We ran r2SCAN+DMFT at 600 K, paramagnetic on Li3Nb2O6 (R32) (double counting: following, bands: r2scan, kelvin: 600) and found that its calculated paramagnetic-phase band gap from dynamical mean-field theory is 0.0 eV, its DMFT mass enhancement is 1.30, its DMFT Sommerfeld coefficient C<sub>el</sub>/T per formula unit is 15.0 mJ/(mol K²), its largest persistent on-site moment along one axis in the paramagnetic DMFT solution is 0.20 μB and its maximum DMFT instantaneous local moment √⟨m_z²⟩ is 1.40 μB.